First-principles data

Cs2Tl4O7 [P-31m]
functional: r²SCAN shifted to the HSE06 gap
long-wavelength limit of the optical refractive index n$_{∞}$: 2.35
optical dielectric constant: 5.54
refractive index at 589 nm: 2.48
static electronic birefringence: 0.034
Δn(589 nm): 0.142
lowest photon energy with direct absorption coefficient α$_{dir}$ ≥ 1 μm⁻¹: 1.36 eV

ordered MgSe$_{0.75}$S$_{0.25}$ [No. 31]
functional: r²SCAN+rVV10 shifted to the HSE06 gap
long-wavelength limit of the optical refractive index n$_{∞}$: 2.06
optical dielectric constant: 4.25
refractive index at 589 nm: 2.14
static electronic birefringence: 0.018
Δn(589 nm): 0.022
V$_{d}$: 20

K3PmSb2Te6 [C2/m]
functional: r²SCAN+rVV10 shifted to the HSE06 gap
long-wavelength limit of the optical refractive index n$_{∞}$: 3.17
optical dielectric constant: 10.0
refractive index at 589 nm: 4.89
static electronic birefringence: 0.453
Δn(589 nm): 2.131
lowest photon energy with direct absorption coefficient α$_{dir}$ ≥ 1 μm⁻¹: 2.13 eV

C$_{26}$H$_{38}$N$_{4}$NiO$_{4}$ [No. 2]
functional: r²SCAN+rVV10 shifted to the HSE06 gap
long-wavelength limit of the optical refractive index n$_{∞}$: 1.76
optical dielectric constant: 3.11
refractive index at 589 nm: 1.82
static electronic birefringence: 0.321
Δn(589 nm): 0.378
V$_{d}$: 16

Na2Pd3S4 [Fddd]
functional: r²SCAN shifted to the HSE06 gap
long-wavelength limit of the optical refractive index n$_{∞}$: 2.81
optical dielectric constant: 7.91
refractive index at 589 nm: 3.67
static electronic birefringence: 0.123
Δn(589 nm): 1.095
lowest photon energy with direct absorption coefficient α$_{dir}$ ≥ 1 μm⁻¹: 2.02 eV

SrAg(SO$_{4}$)$_{2}$ [No. 2]
functional: r²SCAN shifted to the HSE06 gap
long-wavelength limit of the optical refractive index n$_{∞}$: 1.90
optical dielectric constant: 3.62
refractive index at 589 nm: 2.42
static electronic birefringence: 0.337
Δn(589 nm): 1.222
lowest photon energy with direct absorption coefficient α$_{dir}$ ≥ 1 μm⁻¹: 2.15 eV

C$_{13}$H$_{9}$BrO [No. 2]
functional: r²SCAN+rVV10 shifted to the HSE06 gap
long-wavelength limit of the optical refractive index n$_{∞}$: 1.85
optical dielectric constant: 3.41
refractive index at 589 nm: 1.91
static electronic birefringence: 0.445
Δn(589 nm): 0.516
V$_{d}$: 18

C$_{20}$H$_{42}$S$_{2}$ [No. 2]
functional: r²SCAN+rVV10 shifted to the HSE06 gap
long-wavelength limit of the optical refractive index n$_{∞}$: 1.65
optical dielectric constant: 2.73
refractive index at 589 nm: 1.67
static electronic birefringence: 0.032
Δn(589 nm): 0.035
V$_{d}$: 57

Tl$_{2}$CaP$_{2}$O$_{6}$ [No. 166]
functional: r²SCAN shifted to the HSE06 gap + SOC
long-wavelength limit of the optical refractive index n$_{∞}$: 1.95
optical dielectric constant: 3.79
refractive index at 589 nm: 2.00
static electronic birefringence: 0.028
Δn(589 nm): 0.025
V$_{d}$: 28

CsRbNaSb [No. 164]
functional: r²SCAN+rVV10 shifted to the HSE06 gap
long-wavelength limit of the optical refractive index n$_{∞}$: 2.57
optical dielectric constant: 6.62
refractive index at 589 nm: 3.11
static electronic birefringence: 0.077
Δn(589 nm): 0.065
lowest photon energy with direct absorption coefficient α$_{dir}$ ≥ 1 μm⁻¹: 1.24 eV

C12H12CuN4O4 [C2/c]
functional: r²SCAN+rVV10 shifted to the HSE06 gap
long-wavelength limit of the optical refractive index n$_{∞}$: 1.75
optical dielectric constant: 3.07
refractive index at 589 nm: 1.80
static electronic birefringence: 0.131
Δn(589 nm): 0.140
V$_{d}$: 21

FrAg$_{2}$Br$_{3}$ [No. 63]
functional: r²SCAN+rVV10 shifted to the HSE06 gap
long-wavelength limit of the optical refractive index n$_{∞}$: 1.91
optical dielectric constant: 3.63
refractive index at 589 nm: 1.96
static electronic birefringence: 0.011
Δn(589 nm): 0.016
V$_{d}$: 20

GdBi$_{2}$AuO$_{6}$ [No. 10]
functional: r²SCAN shifted to the HSE06 gap
long-wavelength limit of the optical refractive index n$_{∞}$: 2.35
optical dielectric constant: 5.53
refractive index at 589 nm: 2.47
static electronic birefringence: 0.185
Δn(589 nm): 0.229
lowest photon energy with direct absorption coefficient α$_{dir}$ ≥ 1 μm⁻¹: 2.60 eV

Cs$_{3}$P$_{6}$N$_{11}$ [No. 213]
functional: r²SCAN shifted to the HSE06 gap
long-wavelength limit of the optical refractive index n$_{∞}$: 1.88
optical dielectric constant: 3.55
refractive index at 589 nm: 1.91
V$_{d}$: 47
lowest photon energy with direct absorption coefficient α$_{dir}$ ≥ 1 μm⁻¹: 5.61 eV
calculated E$_{onset}$ − E$_{g}$: 0.12 eV

BaSrAuBi [F-43m]
functional: r²SCAN+rVV10 shifted to the HSE06 gap
long-wavelength limit of the optical refractive index n$_{∞}$: 4.34
optical dielectric constant: 18.9
refractive index at 589 nm: 3.48
lowest photon energy with direct absorption coefficient α$_{dir}$ ≥ 1 μm⁻¹: 1.16 eV
calculated E$_{onset}$ − E$_{g}$: 0.46 eV
lowest photon energy with direct absorption coefficient α$_{dir}$ ≥ 10 μm⁻¹: 1.18 eV

FeThF$_{6}$ [No. 139]
functional: r²SCAN+U shifted to the HSE06 gap
long-wavelength limit of the optical refractive index n$_{∞}$: 1.43
optical dielectric constant: 2.05
refractive index at 589 nm: 1.44
static electronic birefringence: 0.012
Δn(589 nm): 0.013
V$_{d}$: 59

Rb$_{4}$B$_{9}$S$_{9}$ [No. 2]
functional: r²SCAN shifted to the HSE06 gap
long-wavelength limit of the optical refractive index n$_{∞}$: 1.94
optical dielectric constant: 3.75
refractive index at 589 nm: 1.99
static electronic birefringence: 0.021
Δn(589 nm): 0.025
V$_{d}$: 22

Ag$_{3}$TaSe$_{3}$S [No. 160]
functional: r²SCAN+rVV10 shifted to the HSE06 gap
long-wavelength limit of the optical refractive index n$_{∞}$: 2.39
optical dielectric constant: 5.70
refractive index at 589 nm: 2.57
static electronic birefringence: 0.005
Δn(589 nm): 0.011
lowest photon energy with direct absorption coefficient α$_{dir}$ ≥ 1 μm⁻¹: 3.01 eV

CuVF6 [I4/mmm]
functional: r²SCAN shifted to the HSE06 gap
long-wavelength limit of the optical refractive index n$_{∞}$: 1.54
optical dielectric constant: 2.38
refractive index at 589 nm: 1.56
static electronic birefringence: 0.051
Δn(589 nm): 0.050
V$_{d}$: 35

LiAgThSe$_{3}$ [No. 63]
functional: r²SCAN+rVV10 shifted to the HSE06 gap
long-wavelength limit of the optical refractive index n$_{∞}$: 2.64
optical dielectric constant: 6.98
refractive index at 589 nm: 2.89
static electronic birefringence: 0.123
Δn(589 nm): 0.139
lowest photon energy with direct absorption coefficient α$_{dir}$ ≥ 1 μm⁻¹: 2.80 eV

CsRbPb2Bi2 [Imm2]
functional: r²SCAN shifted to the HSE06 gap + SOC
long-wavelength limit of the optical refractive index n$_{∞}$: 4.28
optical dielectric constant: 18.3
refractive index at 589 nm: 2.91
static electronic birefringence: 0.371
Δn(589 nm): 0.530
lowest photon energy with direct absorption coefficient α$_{dir}$ ≥ 1 μm⁻¹: 0.79 eV

CaCrO$_{4}$ [No. 63]
functional: r²SCAN shifted to the HSE06 gap
long-wavelength limit of the optical refractive index n$_{∞}$: 2.05
optical dielectric constant: 4.20
refractive index at 589 nm: 2.13
static electronic birefringence: 0.093
Δn(589 nm): 0.105
V$_{d}$: 17

TlBa$_{2}$MnCl$_{8}$ [No. 2]
functional: r²SCAN+U+rVV10 shifted to the HSE06 gap
long-wavelength limit of the optical refractive index n$_{∞}$: 1.95
optical dielectric constant: 3.81
refractive index at 589 nm: 2.05
static electronic birefringence: 0.213
Δn(589 nm): 0.296
lowest photon energy with direct absorption coefficient α$_{dir}$ ≥ 1 μm⁻¹: 1.85 eV

Hf(BH$_{4}$)$_{4}$ [No. 215]
functional: r²SCAN+rVV10 shifted to the HSE06 gap
long-wavelength limit of the optical refractive index n$_{∞}$: 1.69
optical dielectric constant: 2.84
refractive index at 589 nm: 1.71
V$_{d}$: 39
lowest photon energy with direct absorption coefficient α$_{dir}$ ≥ 1 μm⁻¹: 7.20 eV
calculated E$_{onset}$ − E$_{g}$: 0.46 eV

In$_{4}$Te$_{3}$ [No. 58]
functional: r²SCAN+rVV10 shifted to the HSE06 gap
long-wavelength limit of the optical refractive index n$_{∞}$: 4.04
optical dielectric constant: 16.4
refractive index at 589 nm: 4.61
static electronic birefringence: 0.402
Δn(589 nm): 0.369
lowest photon energy with direct absorption coefficient α$_{dir}$ ≥ 1 μm⁻¹: 0.51 eV

monoclinic NaVO(PO$_{4}$)
functional: r²SCAN+U shifted to the HSE06 gap
long-wavelength limit of the optical refractive index n$_{∞}$: 1.87
optical dielectric constant: 3.48
refractive index at 589 nm: 1.91
static electronic birefringence: 0.264
Δn(589 nm): 0.296
V$_{d}$: 25

AlIrF$_{6}$ [No. 148]
functional: r²SCAN shifted to the HSE06 gap + SOC
long-wavelength limit of the optical refractive index n$_{∞}$: 1.59
optical dielectric constant: 2.52
refractive index at 589 nm: 1.60
static electronic birefringence: 0.008
Δn(589 nm): 0.010
V$_{d}$: 64

Li$_{5}$ReO$_{5}$ [No. 12]
functional: r²SCAN shifted to the HSE06 gap
long-wavelength limit of the optical refractive index n$_{∞}$: 2.21
optical dielectric constant: 4.87
refractive index at 589 nm: 2.27
static electronic birefringence: 0.512
Δn(589 nm): 1.181
lowest photon energy with direct absorption coefficient α$_{dir}$ ≥ 1 μm⁻¹: 1.65 eV

Gd2O2(SeO4) [I-42m]
functional: r²SCAN shifted to the HSE06 gap
long-wavelength limit of the optical refractive index n$_{∞}$: 1.88
optical dielectric constant: 3.55
refractive index at 589 nm: 1.91
static electronic birefringence: 0.020
Δn(589 nm): 0.022
V$_{d}$: 46

NiMnCl$_{4}$ [No. 10]
functional: r²SCAN+U+rVV10 shifted to the HSE06 gap
long-wavelength limit of the optical refractive index n$_{∞}$: 1.86
optical dielectric constant: 3.47
refractive index at 589 nm: 1.90
static electronic birefringence: 0.057
Δn(589 nm): 0.062
V$_{d}$: 35

Ag$_{2}$Pd(SO$_{4}$)$_{2}$ [No. 2]
functional: r²SCAN shifted to the HSE06 gap
long-wavelength limit of the optical refractive index n$_{∞}$: 1.84
optical dielectric constant: 3.40
refractive index at 589 nm: 1.91
static electronic birefringence: 0.237
Δn(589 nm): 0.320
V$_{d}$: 13

ordered Cd$_{0.5}$Zn$_{0.5}$S [No. 160]
functional: r²SCAN shifted to the HSE06 gap
long-wavelength limit of the optical refractive index n$_{∞}$: 2.30
optical dielectric constant: 5.28
refractive index at 589 nm: 2.43
static electronic birefringence: 0.034
Δn(589 nm): 0.034
lowest photon energy with direct absorption coefficient α$_{dir}$ ≥ 1 μm⁻¹: 2.48 eV